DFT results

## Br6 Ir1 K1 Rb2 (space group Fm-3m, No. 225)
r²SCAN+rVV10 results
electron effective mass m_n* (density of states): 1.5 m_0
conduction-band effective DOS at room temperature: 4.4e+19 cm^-3
energy separation to the next conduction band: 0.45 eV
m_h*: 2.7 m_0
hole DOS mass m_dh: 11 m_0
hole effective density of states (Nv) at room temperature: 9.4e+20 cm^-3